First-principles data

* tetragonal Al2Rh5SnY2 (space group P4/mbm, No. 127): r²SCAN volume 17.0 Å³/atom
* SnSe2 (space group R-3m): r2SCAN+rVV10 occupation n_5s per Sn atom 1.3, occupied Sn 5s band center relative to the valence band maximum -7.43 eV, occupation n_5p per Sn atom 2.1, occupation n_4p per Se atom 4.4, occupied Se 4p band center relative to the valence band maximum -1.97 eV